With mBEEF, we obtain for LiAlSnPbO6 (R3) a unit-cell volume (hexagonal axes) of 338.6 Å³, a number of atoms in the cell of 30 and a volume per atom of 11.29 Å³.
With HSE06, we obtain for Ta5Mo (P4/mmm) a volume of the unit cell (6 atoms) of 105.6 Å³.
Calculations on LiPdF3 (R3c) with r2SCAN yield a volume of the conventional unit cell (hexagonal axes) of 354.3 Å³, a number of formula units Z of 6 and a volume per atom of 11.81 Å³.
With LDA, we obtain for Rb2LiMnH6 (P-3m1) a unit cell volume (10 atoms) of 134.7 Å³ and a volume per atom of 13.47 Å³.
Calculations on HoNi3Be2 (P6/mmm) with r2SCAN yield a cell volume V (6 atoms) of 72.00 Å³ and a volume per atom of 12.00 Å³.
Calculations on In4NP2As (Pmm2) with r2SCAN yield a unit-cell volume (8 atoms) of 187.1 Å³ and a volume per atom of 23.38 Å³.
Calculations on In2Al2N3Sb (R3m) with PBEsol yield a cell volume (hexagonal axes, Z = 3) of 388.1 Å³ and a volume per atom of 16.17 Å³.
With PBEsol, we obtain for CrFeCoGe (F-43m) (remark: doubtful) a conventional cell volume of 182.3 Å³, a number of formula units Z of 4 and a volume per atom of 11.39 Å³.
Calculations on Sc5TiZn6 (Immm) with HSE06 yield a cell volume (24 atoms) of 441.9 Å³.
With r2SCAN, we obtain for MgCu2PbSe4 (I-4) a unit cell volume of 397.5 Å³ and a number of atoms in the cell of 16.
With PBEsol, we obtain for Ca2AlVO6 (Fm-3m) a unit-cell volume of 412.3 Å³ and a number of formula units Z of 4.
Calculations on La3Pb (Pm-3m) with LDA yield a volume of the unit cell (4 atoms) of 120.0 Å³.
Calculations on Sn3SeS5 (P3m1) with r²SCAN+D3(BJ) yield a conventional cell volume (Z = 1) of 211.9 Å³.
With BEEF-vdW, we obtain for Sc4Pt4BiSb3 (P-43m) a cell volume V of 268.9 Å³ and a number of formula units Z of 1.
Calculations on C14 TiCr2 (P6_3/mmc) with PET-OMat-S (machine-learned potential) yield a unit cell volume of 160.7 Å³ and a number of atoms in the cell of 12.
With r2SCAN, we obtain for 1T-LiTiSe2 a unit cell volume of 75.20 Å³ and a number of formula units Z of 1.